Calculations on amorphous C:H (33.3 at.% H, ρ = 1.8 g/cm³) with r²SCAN+rVV10 (remark: a learned potential made the glass) yield a vibrational entropy at 300 K of 0.678 k_B per atom and a zero-point vibrational energy of 213 meV/atom. Calculations on intermetallic ScHf₃Al₈ (R3m) with r²SCAN yield an energy above the convex hull of 6 meV/atom, a cohesive energy per atom of 4.83 eV per atom, a DOS at EF of 0.37 per eV per atom, a band value of the electronic specific heat coefficient of 10.4 mJ/(mol K²), a ρ of 6.38 g/cc and a formation energy per atom including spin-orbit coupling of -0.511 eV per atom. Calculations on the vanadium molybdenum gallium carbide V₄Mo₂Ga₃C₃ (C2/c) with r²SCAN yield an energy above the convex hull of 29 meV/atom, a cohesive energy per atom of 5.55 eV per atom, a DOS at EF of 0.53 per eV per atom, a band value of the electronic specific heat coefficient of 15.1 mJ/(mol K²) and a ρ of 7.24 g/cc. With r²SCAN, we obtain for AgAsO₂ (C2) a lattice vibrational entropy at 50 K of 18.4 J/(mol K), a lattice vibrational entropy at 100 K of 44.0 J/(mol K), a lattice vibrational entropy at 200 K of 84.4 J/(mol K), a lattice vibrational entropy at 298 K of 114.8 J/(mol K), a lattice vibrational entropy at 600 K of 176.4 J/(mol K) and a lattice vibrational entropy at 1000 K of 225.2 J/(mol K). Calculations on the copper telluride Cu₂Te₃ (Pmma) (element: Cu) with r²SCAN, harmonic, at constant volume yield a r²SCAN-calculated harmonic lattice heat capacity Cv at 298 K of 121.5 J/(mol K). With r²SCAN, we obtain for intermetallic MgPdPt₁₄ (P4/mmm) an energy above the convex hull of 15 meV/atom, a cohesive energy per atom of 5.50 eV per atom, a DOS at EF of 1.47 per eV per atom, a band value of the electronic specific heat coefficient of 55.4 mJ/(mol K²), a ρ of 19.51 g/cc and a formation energy per atom including spin-orbit coupling of -0.160 eV per atom. Calculations on the (100) surface of HfCrN (P4/nmm) (9.3 Å film) with PBEsol+DMFT yield a Sommerfeld coefficient of 12.198 mJ/(mol K²). With PBEsol+DMFT, we obtain for V6PtMg (Pm-3) a Sommerfeld coefficient of 40.176 mJ/(mol K²).